formula  symmetry  method  remark  result
CuGa2AsS2  I-4m2, no. 119  HISS  -  volume of the conventional unit cell (Z = 2) 239.2 Å³
Ca2CoReO6  I4/m, no. 87  SevenNet-0 (machine-learned potential)  -  volume of the conventional unit cell (Z = 2) 239.5 Å³; volume per atom 11.98 Å³
LaYAuZn  P4mm, no. 99  WC  -  volume of the conventional unit cell (Z = 1) 94.83 Å³
Si5C3  P-43m, no. 215  DFT-LDA  -  volume of the conventional unit cell 97.17 Å³; number of atoms in the cell 8
BaRhAs2  R-3m, no. 166  r²SCAN+SOC  -  volume of the conventional unit cell (hexagonal axes, 12 atoms) 273.2 Å³
SrB2SiO6  R-3, no. 148  MACE-MPA-0 (machine-learned potential)  -  volume of the conventional unit cell (hexagonal axes, 30 atoms) 312.2 Å³
K2CdO2  I4/mmm, no. 139  DFT (PBEsol)  -  volume of the conventional unit cell 210.7 Å³; number of atoms in the cell 10
MnFeCoNi  I-4m2, no. 119  SevenNet-l3i5 (machine-learned potential)  -  volume of the conventional unit cell (8 atoms) 89.63 Å³
Mg2TeSe  R3m, no. 160  r²SCAN+rVV10  -  volume of the conventional unit cell (hexagonal axes) 354.7 Å³; number of formula units Z 3; volume per atom 29.56 Å³
Mo4Ni3  P6/mmm  vdW-DF3-opt1  -  volume of the conventional unit cell (Z = 1) 92.14 Å³; volume per atom 13.16 Å³
NiPdS2  Pm  DFT (PBE)  -  volume of the conventional unit cell 259.8 Å³; number of formula units Z 4
CsGeB3O7  Pna2_1, no. 33  SCAN  -  volume of the conventional unit cell (48 atoms) 656.2 Å³; volume per atom 13.67 Å³
PtPdSi  Amm2, no. 38  DFT (PBEsol)  -  volume of the conventional unit cell 254.4 Å³; number of formula units Z 6
AsSe (arsenic monoselenide)  P2_1/c, no. 14  rev-vdW-DF2  -  volume of the conventional unit cell 831.9 Å³; number of atoms in the cell 32; volume per atom 26.00 Å³
CH3Br  Cmc21  HSE06+D3  -  volume of the conventional unit cell (Z = 4) 278.7 Å³
PdFeZn2  P4/mmm, no. 123  SevenNet-0 (machine-learned potential)  doubtful: it relaxed to a cell whose proportions differ from the given one's by over 8%  volume of the conventional unit cell 55.23 Å³; number of atoms in the cell 4
BaBi2  Cmcm, no. 63  BLYP  -  volume of the conventional unit cell (12 atoms) 500.6 Å³; volume per atom 41.72 Å³
Al5P4Sb  Cm, no. 8  PET-OMat-S (machine-learned potential)  -  volume of the conventional unit cell 448.7 Å³; number of atoms in the cell 20
Ba2MgZnN  P4/mmm  r2SCAN meta-GGA  -  volume of the conventional unit cell (5 atoms) 137.9 Å³; volume per atom 27.58 Å³
Nb3Ru4Al  R-3m  PET-MAD-S 1.6 (machine-learned potential)  -  volume of the conventional unit cell (hexagonal axes) 369.3 Å³; number of formula units Z 3
YbAl2 (ytterbium dialuminide)  Fd-3m, no. 227  MS2  -  volume of the conventional unit cell (24 atoms) 472.3 Å³; volume per atom 19.68 Å³
MgHgF4  Cmmm, no. 65  DFT-LDA  -  volume of the conventional unit cell 161.2 Å³; number of formula units Z 2; volume per atom 13.43 Å³
Mn2GeS4  Fd-3m, no. 227  r2SCAN meta-GGA  -  volume of the conventional unit cell 1087 Å³; number of atoms in the cell 56; volume per atom 19.41 Å³
TlMnCl3 (thallium manganese chloride)  Pnma, no. 62  SevenNet-l3i5 (machine-learned potential)  -  volume of the conventional unit cell (20 atoms) 527.1 Å³
AgIn2  Fm-3m  DFT (PBEsol)  -  volume of the conventional unit cell 283.0 Å³; number of atoms in the cell 12
RhSn2  I4/mcm, no. 140  HSE06 hybrid DFT  -  volume of the conventional unit cell 232.6 Å³; number of atoms in the cell 12
LaBiSe  P4/nmm, no. 129  r²SCAN+rVV10  -  volume of the conventional unit cell 175.9 Å³; number of formula units Z 2; volume per atom 29.31 Å³
Nb8Fe7IrSb8  Imm2, no. 44  r2SCAN meta-GGA  -  volume of the conventional unit cell 852.0 Å³; number of atoms in the cell 48
SrMg2Cu2Ge2  R-3m  r2SCAN meta-GGA  -  volume of the conventional unit cell (hexagonal axes) 410.8 Å³; number of atoms in the cell 21
Ti6InPb  Pm-3, no. 200  N12  -  volume of the conventional unit cell 141.8 Å³; number of atoms in the cell 8; volume per atom 17.72 Å³
TiSiO4  Pmc21  r2SCAN meta-GGA  -  volume of the conventional unit cell (Z = 2) 159.6 Å³; volume per atom 13.30 Å³
ZrTiN2  Pmmn, no. 59  PET-OMat-S (machine-learned potential)  -  volume of the conventional unit cell 87.21 Å³; number of atoms in the cell 8